Computed values

crystal, symmetry, measured, method, result
arsenic trioxide, R3m, "As2O3 (arsenolite, Fd-3m): density 3.87 g/cm³ (298 K, X-ray density)", r2SCAN+D4, density ρ 3.65 g/cc; energy above the lowest-energy combination of other phases 73 meV per atom
MnCuGa4, P42/mmc, -, r2SCAN, density ρ 7.06 g/cc; energy above the lowest-energy combination of other phases 17 meV per atom; cohesive energy 3.20 eV atom⁻¹; density of states at the Fermi level 0.26 per eV per atom
RhBa2H4, I4/mmm, -, r2SCAN+rVV10, density ρ 5.62 g/cc; cohesive energy 3.29 eV atom⁻¹; density of states at the Fermi level 0.171 per eV per atom
Al2CoY, Cmcm, -, r2SCAN, density ρ 4.75 g/cc; energy above the lowest-energy combination of other phases 14 meV per atom; cohesive energy 4.50 eV atom⁻¹; density of states at the Fermi level 0.73 per eV per atom